monoclinic Al4Ru3O12 (P21/c, No. 14) by DFT (r2SCAN) → unit-cell volume (76 atoms) 715.2 Å³
diamond cubic Sn by DFT (PBEsol) → unit-cell volume 280.5 Å³, number of atoms in the cell 8, volume per atom 35.06 Å³
rhombohedral RbKTa2O6 (R3m, No. 160) by DFT (r2SCAN) → unit-cell volume (hexagonal axes) 389.4 Å³, number of atoms in the cell 30
monoclinic ZnAl2GeSe6 (C2, No. 5) by r2SCAN+rVV10 → unit-cell volume 3909 Å³, number of atoms in the cell 160
InGaAsSb (R3m) by PET-OMat-S (machine-learned potential) → unit-cell volume (hexagonal axes) 362.2 Å³, number of formula units Z 3
hexagonal Be (P63/mmc, No. 194) by MACE-MPA-0 (machine-learned potential) → unit-cell volume 15.52 Å³, number of atoms in the cell 2, volume per atom 7.759 Å³
CsTiTe2 (C2/c) by hybrid DFT (HSE06) → unit-cell volume (Z = 4) 692.9 Å³
KCaP (P4/nmm) by DFT (PBEsol) → unit-cell volume 181.9 Å³, number of formula units Z 2